1. film of cubic SrO(100) on tetragonal Sr4As2O(001): r2SCAN+rVV10 work of separation 0.547 J/m², shortest distance across 2.52 Å, interface dipole -1.26 eV
2. Na2MgC2O6 [R-3, #148]: DFT-LDA elastic constant C33 115 GPa, elastic constant C44 26.7 GPa, elastic constant C66 71.2 GPa
3. YPt2Cu3 [P6/mmm]: r²SCAN states at the Fermi level 0.27 per eV per atom
4. B19 PdTi [Pmma, #51]: r²SCAN states at the Fermi level per eV per atom of its element (Ti 3d) 1.35, states at the Fermi level per eV per atom of its element (Pd 4d) 0.20
5. CuBS2 [I-42d]: strained cells' levels (r2SCAN, without spin-orbit coupling) holes' deformation potential 1.0 eV
6. CuLa3GeS7 [P63, #173]: r2SCAN with spin–orbit coupling r2SCAN gap with the coupling 2.06 eV; vs experiment: band gap = 2.57 eV (hexagonal, approximate value)
7. intermetallic Rh2CdIn3 [Fmmm, #69]: r²SCAN volume 21.0 Å³ per atom
8. magnesium manganese rhodium boride (Mg2MnRh5B2) [P4/mbm, #127]: r²SCAN bulk modulus 181 GPa
9. LiSrYS3 [C2/m]: r²SCAN density 3.43 g/cm³, energy above competing phases 1 meV/atom, cohesive energy 4.96 eV/atom
10. Rb2In2(Te4O10)(TeO3)2 [P-1], interstitial O, in the growth that favours it most: r2SCAN with HSE06 band edges (remark: further charges may be stable) formation energy with Fermi level in mid gap 1.76 eV
11. UCl3·7H2O [P-1, #2]: r2SCAN+rVV10 formation energy -1.30 eV per atom
12. cesium thulium zinc selenide (CsTmZnSe3) [Cmcm, #63], small electron polaron: r2SCAN+rVV10 (remark: no self-trapped carrier was found) trapping energy 0.00 eV
13. Al3Si33BC36 [Cm, #8]: r²SCAN magnetic moment 0.00 μB per atom
14. tetragonal CsPb2Cl5 [I4/mcm], electrons: r2SCAN with spin–orbit coupling highest power factor over relaxation time (300 K) 6.5 ×10¹⁰ W/(m K² s), highest power factor over relaxation time (600 K) 15 ×10¹⁰ W/(m K² s), highest power factor over relaxation time (900 K) 20 ×10¹⁰ W/(m K² s)
15. titanium aluminum silicide (TiAlSi) [Cmcm, #63], constrained to the TiGaSi lattice: DFT-LDA density of states within about 0.2 eV of the Fermi level 0.523 states/eV per atom
16. rock-salt SnSe [Fm-3m, #225]: r2SCAN+rVV10 density 6.12 g/cm³, cohesive energy 3.50 eV/atom, states at Fermi level 0.013 per eV per atom; vs experiment: SnSe (Pnma): density = 6.18 g/cm³ (theoretical (fully dense) density), cohesive energy = 619 kJ/mol (heats of formation)
17. lithium cerium bromide (LiCe2Br8) [C2/m, #12]: r2SCAN+rVV10 energy above hull 27 meV/atom, cohesive energy 3.90 eV/atom, density 4.80 g/cm³
18. lithium barium selenide (Li2BaSe2) [I4/mmm, #139]: HSE calculated band gap 2.59 eV
19. intermetallic FeAgAl2 [P4/mmm, #123]: r²SCAN formation energy -0.15 eV per atom
20. Mg6S2Te3Se [P1]: GGA-PBEsol (remark: doubtful) hole mass (harmonic mean over directions) 0.665 m_e
21. C7H4S3 [C2/c, #15]: r2SCAN+rVV10 bulk over shear modulus 2.43, longitudinal sound speed 3.40 km/s, transverse sound speed 1.75 km/s, mean sound speed 1.96 km/s, Debye temperature 250 K, minimum lattice thermal conductivity 0.70 W/(m K)
22. intermetallic RhNi4 [I4/mmm, #139], (001) biaxial strain, ε = -2%: LDA+SOC calculated band gap 0.00 eV
23. intermetallic Sc2CoPt [P4/mmm, #123]: r²SCAN site moments (Sc) -0.18 μB, site moments (Co) 1.50 μB, site moments (Pt) 0.08 μB
24. gallium arsenide (GaAs), interstitial silicon diffusion, zinc-blende, neutral: RPA+ on r2SCAN's orbitals migration barrier (in all three dimensions) 0.84 eV